Simulation summary

Formula & Symmetry & Case & Method & Sommerfeld coefficient [mJ/(mol K²)] \\
\hline
hexagonal V4AuSiC2 & P-6m2 & - & PBEsol+DMFT & 14.488 \\
orthorhombic CuCo2Sn2 & Pmma & - & PBEsol+DMFT & 13.785 \\
tetragonal Sc2Rh4ZnGa & P4/mmm & - & PBEsol+DMFT & 6.120 \\
trigonal Pd2AgSn2 & P-3m1 & (10-10) slab, 3.9 Å thick film & PBEsol+DMFT & 5.565 \\